compound & space group & method & nearest-neighbour bond length d(As–F) [Å] & nearest-neighbour bond length d(Rb–F) [Å] \\
\hline
RbAs$_4$F$_{13}$ & #82 & DFT (r2SCAN) & 1.75 & 2.84 \\